Calculated properties

When Ga<sub>4</sub>Te<sub>5</sub> in R32, no. 155 is calculated with r²SCAN+rVV10, the unit cell volume (hexagonal axes, Z = 12) is 3253 Å³.
We ran rVV10 on Ag<sub>3</sub>Pt in Pm-3m, no. 221 and found that its unit cell volume is 70.18 Å³, its number of formula units Z is 1 and its volume per atom is 17.55 Å³.
When CoKSe<sub>2</sub> in C2/c, no. 15 is calculated with MACE-MPA-0 (machine-learned potential) (remark: not the ground state), the unit cell volume (Z = 4) is 425.8 Å³ and the volume per atom is 26.61 Å³.
When V2Pd8As in Immm is calculated with r²SCAN, the unit cell volume is 335.5 Å³ and the number of formula units Z is 2.